[HSE06] Na2PbMgF6 (space group R3): calculated E_g^dir = 6.18 eV, calculated E_g (with SOC) = 5.75 eV, calculated lowest direct bandgap including spin-orbit interaction = 5.78 eV
[HSE06] Co2VS3 (space group P21/m): calculated E_g^dir = 0.98 eV
[HSE06] Sr3SbO6 (space group R-3): calculated E_g^dir = 0.66 eV
[HSE06] half-Heusler ThNiSn: calculated E_g^dir = 0.61 eV
[r2SCAN] MgC2 (space group P4_2/mnm): calculated E_g^dir = 3.27 eV
[HSE06+D3] As2O3 (space group P2_1): calculated E_g^dir = 4.74 eV, crystal density = 4.16 g/cm³, formation energy with respect to competing phases = 6 meV per atom; vs observed: As2O3 (arsenolite, Fd-3m): density = 3.87 g/cm³ (298 K, X-ray density); As2O3 (monoclinic, P21/c): band gap = 4.0 eV
[HSE06] Ba4PtTi2O10 (space group Cmce): calculated E_g^dir = 3.72 eV, calculated E_g (with SOC) = 3.60 eV, calculated lowest direct bandgap including spin-orbit interaction = 3.61 eV
[HSE06] Sm3Au3Bi4 (space group I-43d) (remark: 4f levels left out): calculated E_g^dir = 0.82 eV
[HSE06] Hg2Se5 (space group C2): calculated E_g^dir = 1.73 eV
[GW (G₀W₀@HSE06)] CdSnSbAs (space group Cc): calculated E_g^dir = 0.16 eV, quasiparticle residue at the top of the valence band = 0.75, quasiparticle weight at the conduction band minimum = 0.76
[HSE06] V3O5F (space group Pc): calculated E_g^dir = 1.71 eV
[HSE06] MgGa2O4 (space group P4122): calculated E_g^dir = 4.90 eV, calculated E_g (with SOC) = 4.76 eV, crystal density = 5.35 g/cm³, formation energy with respect to competing phases = -42 meV per atom; vs observed: MgGa2O4 (spinel, Fd-3m): density = 5.317 g/cm³ (single crystal, X-ray density)
[HSE06] HgGa2Se2S2 (space group C2): calculated E_g^dir = 2.19 eV, calculated E_g (with SOC) = 2.13 eV, calculated lowest direct bandgap including spin-orbit interaction = 2.13 eV
[HSE06, corrected for spin-orbit coupling] KIn(TeO3)2 (space group Pnma): calculated E_g^dir = 4.27 eV
[HSE06] Ag3Hg2In3Te8 (space group P-4): calculated E_g^dir = 0.69 eV
[rVV10] RbCoF3 (space group Pm-3m): calculated E_g^dir = 0.82 eV
[HSE06] AgMnZrS4 (space group Imma): calculated E_g^dir = 0.93 eV
[HSE06] Cs5InTe4 (space group P-42m): calculated E_g^dir = 1.87 eV
[r2SCAN+U+rVV10] FeTiSnO6 (space group P-421m): calculated E_g^dir = 0.58 eV
[r2SCAN+U] TlUO3 (space group Pm-3m): calculated E_g^dir = 2.33 eV, calculated E_g (with SOC) = 1.87 eV
[HSE06] KCdTiCl6 (space group C2/c): calculated E_g^dir = 2.84 eV
[HSE06] K3US4 (space group P2/c): calculated E_g^dir = 2.68 eV
[HSE06] Ba3SbAs (space group P2_1/c): calculated E_g^dir = 1.20 eV, calculated E_g (with SOC) = 1.10 eV, calculated lowest direct bandgap including spin-orbit interaction = 1.14 eV
[r2SCAN+rVV10] Ba3In2P4 (space group C2/c): calculated E_g^dir = 1.48 eV
[HSE06] YBiO2I2 (space group P4mm): calculated E_g^dir = 3.12 eV, calculated E_g (with SOC) = 2.11 eV, calculated lowest direct bandgap including spin-orbit interaction = 2.32 eV
[HSE06] Cs2MnVSe4 (space group P4222): calculated E_g^dir = 2.04 eV
[HSE06] NiGa2MoO6 (space group C2/c): calculated E_g^dir = 2.09 eV
[r2SCAN] GaSi3C3N (space group Pm): calculated E_g^dir = 3.63 eV
[r2SCAN+rVV10] KTlAgCl6 (space group C2): calculated E_g^dir = 0.75 eV, calculated E_g (with SOC) = 0.65 eV
[HSE06] C11H14O2S (space group P21): calculated E_g^dir = 5.06 eV, calculated E_g (with SOC) = 5.02 eV
[HSE06] SrO2 (space group Pnma): calculated E_g^dir = 4.60 eV
[HSE06] PBr5 (space group F-43m): calculated E_g^dir = 3.04 eV